Simulation summary

r²SCAN shifted to the HSE06 gap predicts that orthorhombic perovskite GdRhO3 has a n(0) of 2.64, an electronic dielectric constant of 6.96, a refractive index n (λ = 589 nm) of 2.87, a long-wavelength birefringence of 0.129, a Δn at 589 nm of 0.188 and an energy at which direct absorption first reaches 1 per micrometre of 2.72 eV. r²SCAN+U shifted to the HSE06 gap predicts that Co4B6O13 (space group I-43m) has a n(0) of 1.76, an electronic dielectric constant of 3.08, a refractive index n (λ = 589 nm) of 1.78, an Abbe coefficient of 50, an energy at which direct absorption first reaches 1 per micrometre of 4.85 eV and a calculated offset of the absorption onset above the band gap of 0.09 eV.